Within r2SCAN, LaZrGa [P4/nmm] is found to have a 4s-projected electron count per Ga site in the occupied bands of 1.2, a mean energy of the filled gallium 4s states measured from the Fermi level of -6.10 eV, a 4p-projected electron count per Ga site in the occupied bands of 2.4 and a mean energy of the filled gallium 4p states measured from the Fermi level of -1.48 eV.

ReSi [P213] was studied in r2SCAN, where its bulk elastic modulus equals 266 GPa.

Sr$_{2}$In$_{5}$Sn$_{4}$ [C2/m, No. 12] was studied in r2SCAN, where its interband ε$_{2}$ at 0.5 eV equals 98, its interband ε$_{2}$ at 0.75 eV equals 69, its interband ε$_{2}$ at 1 eV equals 53, its interband ε$_{2}$ at 1.25 eV equals 42, its interband ε$_{2}$ at 1.5 eV equals 33 and its interband ε$_{2}$ at 2 eV equals 26.

C8H8Br2CoN4 [I4122] was studied in r2SCAN+rVV10 and HSE06, where its vibrational frequency with the highest IR intensity equals 1418 1/cm, its IR intensity of the most intense mode equals 503 km/mol, its total IR intensity equals 2086 km/mol and its ω$_{LO}$,max equals 3219 1/cm.